orthorhombic stannous sulfide (SnS) [#36], p-type carriers / r²SCAN+SOC / Seebeck coefficient (1e+18 cm⁻³ doping, 600 K): 546 μV K⁻¹ / Seebeck coefficient (1e+19 cm⁻³ doping, 600 K): 350 μV K⁻¹ / Seebeck coefficient (1e+20 cm⁻³ doping, 600 K): 180 μV K⁻¹ / Seebeck coefficient (1e+21 cm⁻³ doping, 600 K): 93 μV K⁻¹